First-principles data

compound  symmetry  functional  result
La₂IrIn₈  P4/mmm  DFT-r2SCAN  unit cell volume (Z = 1) 278.3 Å³
Ba₂SrCl₆  P6̄2m  PBE0-1/3+SOC  unit cell volume 250.6 Å³; number of formula units Z 1; volume per atom 27.85 Å³
MoP  P-6m2  DFT-PBEsol  unit cell volume 28.29 Å³; number of formula units Z 1
La₇CrNb₂₄O₇₂  P1  DFT-r2SCAN  unit cell volume (Z = 1) 1455 Å³; volume per atom 13.99 Å³
SnPbSi₆  P4̄2m  rev-vdW-DF2  unit cell volume 196.0 Å³; number of formula units Z 1
AtBr₂Cl  Cmc2₁  r²SCAN+D3(BJ)  unit cell volume 547.5 Å³; number of atoms in the cell 16
BeCu3O4  P-43m  HSE03+SOC  unit cell volume (8 atoms) 79.31 Å³
Y2Pd2In  Immm  DFT-r2SCAN  unit cell volume 220.6 Å³; number of atoms in the cell 10; volume per atom 22.06 Å³